1. ThAsSe (#129): r2SCAN+rVV10 conventional cell volume 144.7 Å³, number of formula units Z 2
2. Sr₂CN₂F₂ (#164): r2SCAN+SOC conventional cell volume 117.7 Å³, number of atoms in the cell 7